Simulation summary

Calculations on Pt5ZrSc4 [#123] with DFT-r2SCAN yield a hull distance of 62 meV atom⁻¹, a cohesive energy of 6.26 eV atom⁻¹, a total density of states (TDOS) at E_F of 0.68 per eV per atom, a bare linear specific-heat coefficient γ_b of 16.1 mJ/(mol K²), a crystal density of 11.57 g cm⁻³ and a SOC-corrected formation energy of -1.214 eV atom⁻¹.
Calculations on Mg3Rh2IrSn3 [P-62m] with DFT-r2SCAN yield a hull distance of 92 meV atom⁻¹, a cohesive energy of 4.07 eV atom⁻¹, a total density of states (TDOS) at E_F of 0.41 per eV per atom, a bare linear specific-heat coefficient γ_b of 8.82 mJ/(mol K²), a crystal density of 8.68 g cm⁻³ and a SOC-corrected formation energy of -0.404 eV atom⁻¹.
Calculations on Ag2Pd15Y2 [#166] with DFT-r2SCAN yield a hull distance of 67 meV atom⁻¹, a cohesive energy of 4.30 eV atom⁻¹, a total density of states (TDOS) at E_F of 0.95 per eV per atom, a bare linear specific-heat coefficient γ_b of 42.8 mJ/(mol K²) and a crystal density of 10.28 g cm⁻³.
With DFT-r2SCAN, we obtain for GaAg3Sc4 [#123] a hull distance of 19 meV atom⁻¹, a cohesive energy of 3.81 eV atom⁻¹, a total density of states (TDOS) at E_F of 0.69 per eV per atom, a bare linear specific-heat coefficient γ_b of 13.04 mJ/(mol K²) and a crystal density of 6.06 g cm⁻³.
With DFT-r2SCAN, we obtain for Sc7C2Bi3 [#65] a hull distance of 47 meV atom⁻¹, a cohesive energy of 4.94 eV atom⁻¹, a total density of states (TDOS) at E_F of 0.46 per eV per atom, a bare linear specific-heat coefficient γ_b of 13.0 mJ/(mol K²), a crystal density of 6.57 g cm⁻³ and a SOC-corrected formation energy of -0.730 eV atom⁻¹.
Calculations on Pt4Y3Ge13 [#161] with DFT-r2SCAN yield a hull distance of 95 meV atom⁻¹, a cohesive energy of 4.79 eV atom⁻¹, a total density of states (TDOS) at E_F of 0.27 per eV per atom, a bare linear specific-heat coefficient γ_b of 12.8 mJ/(mol K²), a crystal density of 8.93 g cm⁻³ and a SOC-corrected formation energy of -0.512 eV atom⁻¹.
With DFT-r2SCAN, we obtain for NiLa3Si3 [#12] a hull distance of 44 meV atom⁻¹, a cohesive energy of 5.11 eV atom⁻¹, a total density of states (TDOS) at E_F of 0.43 per eV per atom, a bare linear specific-heat coefficient γ_b of 7.14 mJ/(mol K²) and a crystal density of 5.75 g cm⁻³.
Calculations on InZn5Ag6 [#65] with DFT-r2SCAN yield a hull distance of 38 meV atom⁻¹, a cohesive energy of 2.26 eV atom⁻¹, a total density of states (TDOS) at E_F of 0.23 per eV per atom, a bare linear specific-heat coefficient γ_b of 6.5 mJ/(mol K²) and a crystal density of 9.27 g cm⁻³.